[PBEsol] Co6AlGa in P4/mmm, +1.5% biaxial strain in the (110) plane, other dimensions held: mean distance to the nearest neighbour = 2.490 Å, shortest distance from Ga to its first shell of neighbours = 2.489 Å, longest distance from Ga to its first shell of neighbours = 2.596 Å